DFT (PBEsol) predicts that InTlK2Cl8 in I-4 has an orientationally averaged electronic relative permittivity εr,∞ of 2.957, an isotropically averaged refractive index n(λ → ∞) of 1.720 and a ne − no of -0.009. DFT (PBEsol) gives CoCaSb2 in P4/nmm (under 6 GPa pressure) a magnetic moment per atom of 0.1 μ_B/atom. r2SCAN+rVV10 gives hexagonal AlN(10-10) with a trigonal Ni2In3(10-10) overlayer (remark: this method failed a lab check: work of separation) a W_sep of 1.77 J m⁻². r2SCAN+U shifted to the HSE06 gap gives β-LiVO5As a refractive index along the a axis at 589 nm of 2.05, a refractive index for 589 nm light polarised parallel to the b-axis of 1.87 and an index of refraction along c at a wavelength of 589 nm of 1.85. r2SCAN+rVV10 gives AuS in I41/a a magnetic moment per atom of 0.0 μ_B/atom. r2SCAN+rVV10 predicts that SrCaS2 in P4/nmm (at 300 K) has a κ_lat (a axis) of 12 W/m-K, a lattice contribution to the b-axis thermal conductivity of 12 W/m-K and a κL along c of 7.1 W/m-K. HSE06 with spin–orbit coupling gives negative charge carriers (e⁻) in α-Zr2N2S a S at carrier concentration 1e+18 cm⁻³ and T = 600 K of -537 μV/K, a S at carrier concentration 1e+19 cm⁻³ and T = 600 K of -341 μV/K, a S at carrier concentration 1e+20 cm⁻³ and T = 600 K of -158 μV/K and a S at carrier concentration 1e+21 cm⁻³ and T = 600 K of -45 μV/K. r2SCAN meta-GGA predicts that LaBa2F7 in Cm has a formation energy relative to the convex hull of 58 meV atom⁻¹, a crystal binding energy relative to isolated atoms of 5.68 eV per atom and a crystal density of 5.44 g cm⁻³.